Computed values

Q: What does r2SCAN give for Bi2 Er3 Ho3 Mn1 (space group No. 189) (remark: 4f moments left out)?
A: The largest atomic magnetic moment is 3.69 μB, the magnetization is 0.05 T, the Fermi-level spin polarization magnitude is 11 % and the ferromagnetic stabilization energy relative to the lowest competing magnetic order is 67 meV per magnetic atom.

Task: estimate the r2SCAN result for Cu2 Pt1 (space group No. 12).
Answer: density of states at the Fermi level 0.42 per eV per atom

Task: estimate the r²SCAN with HSE06 band edges result for S on As's site in zinc-blende GaAs (space group F-43m) (remark: further charges may be stable).
Answer: (+/0) CTL below the CBM 0.01 eV
Experiment gives GaAs (F-43m) a defect level below the conduction band of 6 meV (for S, donor).

Q: What does r²SCAN+rVV10 give for C6H5O3N (space group P21)?
A: The hole eff. mass (a direction) is 2.1 m_e and the effective mass of holes in the b direction is 5.8 m_e.

Task: estimate the r2SCAN result for Ag4 Au1 Y5 (space group No. 123).
Answer: mean Bader effective charge QB of Y 1.62 e, mean Bader effective charge QB of Ag -1.56 e and mean Bader effective charge QB of Au -1.85 e

Q: What does r²SCAN+rVV10 give for a film of Mo (110) (Im3̄m) on BaF₂ (111) (Fm3̄m), fit 2?
A: The closest atomic contact across the interface is 2.30 Å and the interfacial dipole is 2.44 eV.

Q: What does r²SCAN+rVV10 give for Li2 Np1 Te4 Tl2 (space group No. 12)?
A: The magnetization M is 0.00 Bohr magnetons per atom.

Q: What does r2SCAN give for Al3 Ga1 Sr2 Zn4 (space group No. 115)?
A: The EFG tensor eigenvalue Vzz for Sr is 2.29 ×10²¹ V/m², the quadrupole asymmetry parameter for strontium is 0.30, the unsigned quadrupole coupling constant (QCC) of Sr is 16.9 MHz, the highest NQR transition frequency for Sr is 2.80 MHz, the EFG tensor eigenvalue Vzz for Ga is -3.60 ×10²¹ V/m² and the quadrupole asymmetry parameter for gallium is 0.00.

Task: estimate the r²SCAN+U result for Bi2 Ni1 O8 Ru1 (space group No. 65).
Answer: magnitude of the Ni spin magnetic moment with spin-orbit coupling 1.65 μB and magnitude of the Ru spin magnetic moment with spin-orbit coupling 1.19 μB

Task: estimate the r2SCAN result for O1 Y1 (space group No. 166).
Answer: unscreened Drude ħω_p 2.09 eV, lowest unscreened intraband plasma energy over electric-field directions 0.74 eV, energy of the lowest plasmon mode 3.61 eV, above-plasmon transparency window width 1.26 eV, solar absorptance at zero transmittance 59 % and fraction of daylight transmitted by a 10-nm-thick film 48 %

Task: estimate the r²SCAN+U result for Bi2 F12 Mn1 (space group No. 1).
Answer: bulk modulus K 30 GPa

Task: estimate the r²SCAN + SOC result for electrons as charge carriers in Ag1 Bi1 Sr1 (space group No. 194) (remark: The undoped crystal's own electrons and holes change the coefficient by 10 μV/K or more up to 10²⁰ per cm³ at 300 K, up to 10²⁰ at 600 K and up to 10²⁰ at 900 K, and the second set's often at heavier doping and lower temperature too. Those values hang on the overlap, and on giving electrons and holes the same relaxation time. r2SCAN can close a real gap).
Answer: Seebeck coefficient at 900 K and a carrier concentration of 1e+18 cm⁻³ -81 uV/K, Seebeck coefficient at 900 K and a carrier concentration of 1e+19 cm⁻³ -88 uV/K, Seebeck coefficient at 900 K and a carrier concentration of 1e+20 cm⁻³ -134 uV/K and Seebeck coefficient at 900 K and a carrier concentration of 1e+21 cm⁻³ -86 uV/K

Q: What does r2SCAN give for Hf1 O7 Si2 Sr1 (space group No. 14)?
A: The E_hull is 0.0 meV/atom, the cohesion energy is 6.77 eV per atom, the volumetric mass density is 4.95 g/cm^3 and the energy of formation including the spin-orbit interaction is -3.369 eV per atom.

Q: What does r2SCAN give for Al1 Ga2 S6 Sc1 (space group No. 15)?
A: The E_hull is 51 meV/atom, the cohesion energy is 4.32 eV per atom and the volumetric mass density is 3.34 g/cm^3.

Q: What does r²SCAN+rVV10 shifted to the HSE06 gap give for C₁₀H₈N₂O₈ (space group No. 14)?
A: The refractive index at 589 nm at 43° to the c axis is 1.50, the nb(589 nm) is 2.09 and the index of refraction at 24° to the a-axis for a wavelength of 589 nm is 2.10.

Q: What does r²SCAN+rVV10 give for C₁₄H₃₂B₂MnO₁₈ (space group No. 2)?
A: The electron density-of-states effective mass is 6.1 m_e, the conduction band effective density of states Nc at 300 K is 3.8e+20 per cm³, the energy distance to the next-lowest conduction band with the same spin orientation is 0.08 eV, the exchange splitting between the conduction band minima of the two spin channels is 0.00 eV, the density-of-states mass md* for holes is 11 m_e and the effective density of states in the valence band at 300 K is 8.8e+20 per cm³.